Q: What does dielectric-dependent PBE0 give for a film of Sr$_{0.7}$Zr$_{0.3}$O$_{1.3}$ on 1L WS$_{2}$ (remark: a learned potential made the glass; this method failed its lab check)?
A: The calculated energy gap of the insulator is 5.086 eV.

Task: estimate the dielectric-dependent PBE0 result for a film of Hf$_{0.8}$Zr$_{0.2}$O$_{1.22}$N$_{0.52}$ on GaN (remark: a learned potential made the glass).
Answer: calculated energy gap of the insulator 4.320 eV

Task: estimate the dielectric-dependent PBE0 result for amorphous Al0.7Ti0.3O1.65 on AlGaAs2 (remark: a learned potential made the glass; this method failed its lab check).
Answer: calculated energy gap of the insulator 6.061 eV

Q: What does dielectric-dependent PBE0 give for a film of Ho$_{0.7}$Ta$_{0.3}$O$_{1.8}$ on GaN (remark: a learned potential made the glass; 4f levels left out)?
A: The calculated energy gap of the insulator is 6.047 eV.